According to GGA-PBEsol, KGaSe2 (No. 122) has an electron effective mass of 0.26 m₀.
At the r²SCAN level, PtAu2Al6 (No. 71) shows a density of states at the Fermi energy of 0.32 per eV per atom.
At the r²SCAN + spin-orbit coupling level, MnPd2Au9 (P4/mmm) shows a Pd orbital moment for magnetization along the c axis of 0.008 μ_B and a m_orb(Pd) for M ∥ a of 0.011 μ_B.
At the r²SCAN level, Ba2LaIrO6 (R-3) shows an Ir–O nearest-neighbor distance of 1.97 Å, a La–O nearest-neighbor distance of 2.35 Å and a Ba–O nearest-neighbor distance of 2.81 Å.
At the Meep, on r²SCAN with the gap of HSE06 level, Ca4Bi2O9 (No. 165) shows a zone efficiency of a planar lens at 633 nm of 28.5 %.
According to r²SCAN, a neutral Au interstitial in Fr4AuCl3 (Cmmm) (32-atom cell, from the pure elements) has a ΔEf of 1.4 eV.
At the LDA level, V3Mo3Sn2 (No. 155) shows a calculated energy gap of 0.0 eV.
According to r²SCAN, Rh2Ir2Cu (No. 166) has a ρ of 15.97 g/cm3, an energy above the convex hull of competing phases of 36 meV/atom, an atomisation energy per atom of 5.79 eV atom⁻¹ and an electronic DOS g(EF) of 0.88 per eV per atom.
At the r²SCAN level, NdGaGe2O7 (No. 14) shows a second-order elastic constant C46 of -4.0 GPa.
According to r²SCAN with HSE06 band edges, antisite Zn on the Cu sublattice in wurtzite-stannite Cu2ZnSnS4 (under the most favorable growth conditions for the defect) (remark: further charges may be stable) has an E_form at the VBM (q = +1) of -0.16 eV.
According to r²SCAN, LiYbO2 (I41/amd) has a net spin moment of 0.2 μ_B/atom.
At the r²SCAN shifted to the HSE06 gap level, ZrSn(BO3)2 (R-3) shows a n(0) of 2.01, an ion-clamped dielectric constant of 4.04, a real part of the complex refractive index at 589 nm of 2.07, a birefringence Δn at long wavelengths of 0.068, a birefringence value (Δn) at λ = 589 nm of 0.071 and a νd of 25.
According to r²SCAN+U+rVV10, MgCoCl4 (No. 10) has a volume per atom of 21 Å^3/atom.
At the GGA-PBEsol level, NiNb (No. 221) (remark: doubtful: the cell is unstable against strain in DFT) shows a stiffness matrix element C11 of 156.6 GPa, a stiffness matrix element C12 of 238.9 GPa and a stiffness matrix element C44 of 31.41 GPa.
According to r²SCAN, ErZrSb (No. 139) has a density of states at the Fermi energy of 0.94 per eV per atom.
At the AM05 level, FePd2Au (No. 123) (120° spin spiral) shows a net spin moment of 0.0 μ_B/atom.